crystal; space group; theory; result
InGaBi; I4mm, #107; r2SCAN+rVV10; "unscreened Drude plasma energy 8.86 eV; minimum principal-axis bare plasma energy ħω_p,min 7.97 eV; lowest bulk plasmon energy 12.23 eV; negative of the ratio of the real to the imaginary part of the permittivity at 633 nm 0.91; fraction of incident sunlight absorbed by an opaque specimen 17 %; fraction of daylight transmitted by a 10-nm-thick film 9 %"
La₂PdSn₆; Amm2, #38; r2SCAN; "unscreened Drude plasma energy 3.40 eV; minimum principal-axis bare plasma energy ħω_p,min 1.76 eV; lowest bulk plasmon energy 12.94 eV; negative of the ratio of the real to the imaginary part of the permittivity at 633 nm 0.05; fraction of incident sunlight absorbed by an opaque specimen 40 %; fraction of daylight transmitted by a 10-nm-thick film 25 %"
BaAg₂O₃; Pmmn, #59; r2SCAN; "unscreened Drude plasma energy 3.72 eV; minimum principal-axis bare plasma energy ħω_p,min 0.29 eV; lowest bulk plasmon energy 2.92 eV; interband transition threshold 2.99 eV; width of the transparent window on the high-energy side of the plasmon 0.07 eV; fraction of incident sunlight absorbed by an opaque specimen 58 %"
Y₂SnSe; R-3m, #166; r2SCAN+rVV10; "unscreened Drude plasma energy 2.68 eV; minimum principal-axis bare plasma energy ħω_p,min 2.27 eV; lowest bulk plasmon energy 15.04 eV; fraction of incident sunlight absorbed by an opaque specimen 58 %; fraction of daylight transmitted by a 10-nm-thick film 36 %; hyperbolic bandwidth 0.00 eV"
Pd₆Cu₅Si; Cmmm, #65; r2SCAN; "unscreened Drude plasma energy 4.53 eV; minimum principal-axis bare plasma energy ħω_p,min 4.32 eV; negative of the ratio of the real to the imaginary part of the permittivity at 633 nm 0.53; fraction of incident sunlight absorbed by an opaque specimen 36 %; fraction of daylight transmitted by a 10-nm-thick film 28 %; hyperbolic bandwidth 0.00 eV"
TiV5C6; C2/m; r2SCAN; "unscreened Drude plasma energy 4.75 eV; minimum principal-axis bare plasma energy ħω_p,min 4.31 eV; lowest bulk plasmon energy 12.68 eV; fraction of incident sunlight absorbed by an opaque specimen 45 %; fraction of daylight transmitted by a 10-nm-thick film 18 %; hyperbolic bandwidth 0.00 eV"
Sr₃ZnAl₃; C2/m, #12; r2SCAN; "unscreened Drude plasma energy 2.97 eV; minimum principal-axis bare plasma energy ħω_p,min 1.62 eV; lowest bulk plasmon energy 10.76 eV; negative of the ratio of the real to the imaginary part of the permittivity at 633 nm 0.12; fraction of incident sunlight absorbed by an opaque specimen 45 %; fraction of daylight transmitted by a 10-nm-thick film 31 %"
Co₂ZrGe; Fm-3m, #225; r2SCAN; "unscreened Drude plasma energy 3.16 eV; lowest bulk plasmon energy 16.17 eV; fraction of incident sunlight absorbed by an opaque specimen 54 %; fraction of daylight transmitted by a 10-nm-thick film 15 %; ⟨ε_2^inter⟩ (800–2500 nm) 8.0"
Sr₃Mg₆In₅; Immm, #71; r2SCAN; "unscreened Drude plasma energy 3.42 eV; minimum principal-axis bare plasma energy ħω_p,min 2.40 eV; lowest bulk plasmon energy 10.83 eV; negative of the ratio of the real to the imaginary part of the permittivity at 633 nm 0.38; fraction of incident sunlight absorbed by an opaque specimen 36 %; fraction of daylight transmitted by a 10-nm-thick film 19 %"
CaZr4S8; R-3m; r2SCAN; "unscreened Drude plasma energy 2.88 eV; minimum principal-axis bare plasma energy ħω_p,min 1.29 eV; lowest bulk plasmon energy 1.35 eV; width of the transparent window on the high-energy side of the plasmon 0.88 eV; fraction of incident sunlight absorbed by an opaque specimen 68 %; fraction of daylight transmitted by a 10-nm-thick film 74 %"
Cu₂AuIn₄; R-3m, #166; r2SCAN; "unscreened Drude plasma energy 7.66 eV; minimum principal-axis bare plasma energy ħω_p,min 6.93 eV; lowest bulk plasmon energy 11.05 eV; negative of the ratio of the real to the imaginary part of the permittivity at 633 nm 1.0; fraction of incident sunlight absorbed by an opaque specimen 19 %; fraction of daylight transmitted by a 10-nm-thick film 17 %"
Zr2CuIn; I4/mmm; r2SCAN; "unscreened Drude plasma energy 2.70 eV; minimum principal-axis bare plasma energy ħω_p,min 2.62 eV; lowest bulk plasmon energy 14.57 eV; fraction of incident sunlight absorbed by an opaque specimen 45 %; fraction of daylight transmitted by a 10-nm-thick film 29 %; hyperbolic bandwidth 0.00 eV"